SrCa2Au2 (space group P4/mbm)
functional: r²SCAN
reflectivity (450 nm): 55 %
reflectivity (550 nm): 66 %
reflectivity (633 nm): 71 %
reflectivity (650 nm): 71 %